Calculated properties

We ran r2SCAN on cubic In2IrLi [No. 225] and found that its unit cell volume (Z = 4) is 272.0 Å³.
We ran r2SCAN on cubic Lu2S7Zr2 [No. 227] and found that its unit cell volume is 2024 Å³, its number of atoms in the cell is 88 and its volume per atom is 23.00 Å³.
When trigonal RbFeMo2O8 (rubidium iron molybdate) [No. 164] is calculated with rVV10, the unit cell volume (12 atoms) is 210.8 Å³.
When tetragonal Ga2MnNiRh4 [No. 123] is calculated with r2SCAN, the unit cell volume (Z = 1) is 106.6 Å³ and the volume per atom is 13.33 Å³.
When orthorhombic BrClCsIPb [No. 47] is calculated with MACE-MPA-0 (machine-learned potential), the unit cell volume (Z = 1) is 223.0 Å³.
We ran PET-OMAD-S (machine-learned potential) on monoclinic Al2BiO8Ta [No. 3] and found that its unit cell volume is 125.3 Å³ and its number of atoms in the cell is 12.
When rhombohedral SbSiTe3 [No. 148] is calculated with r2SCAN+rVV10, the unit cell volume (hexagonal axes, Z = 6) is 972.6 Å³ and the volume per atom is 32.42 Å³.
We ran r2SCAN on tetragonal Nb4Ta5Zr [No. 123] and found that its unit cell volume is 185.5 Å³ and its number of atoms in the cell is 10.